| Crystal | Symmetry | Case | Theory | Remark | Result |
|---|---|---|---|---|---|
| CsLiSeCl$_6$ | #149 | - | r2SCAN+rVV10 | - | hole mass (in the ab plane) 13 m_e; hole mass (along c) 16 m_e |
| Li$_3$Sc$_3$GeS$_8$ | #166 | - | r2SCAN with spin–orbit coupling | - | valence split off energy 0.099 eV; valence spin splitting 0.00 meV; valence spin splitting coefficient α 0.00 eV Å; conduction spin splitting 0.00 meV; conduction spin splitting coefficient α 0.00 eV Å |
| Cs$_2$MnTe$_2$ | #72 | - | r2SCAN+rVV10 | - | quadrupole coupling size (Mn) 9.01 MHz; highest NQR line (Mn) 2.51 MHz; field gradient Vzz (Te) -9.61 ×10²¹ V/m²; field gradient's asymmetry (Te) 0.12 |
| C16 Zr$_2$Ni(110) surface | #140 | outermost layer half a layer of Zr, subsurface Zr | DFT (r2SCAN) | - | surface energy 2.0 J/m² |
| YNiZn$_4$ | #51 | - | DFT (r2SCAN) | - | volume 16 Å³ per atom |
| film of P6$_3$/mmc WSe$_2$(0001) on R$\bar{3}$m Ba$_3$As$_2$O$_8$(0001) | - | - | r2SCAN+rVV10 | - | work of separation 0.323 J/m²; shortest distance across 3.59 Å; interface dipole 0.315 eV |
| YPt4In6 | I-42m | - | DFT (r2SCAN) | - | mean interband ε2 from 800 to 2500 nm 18 |
| SrGaSiH | P3m1 | Ge substituting for Ga, 1 in 9 | WC | doubtful: it includes the strain energy of another functional's geometry | substitution energy 0.9 eV |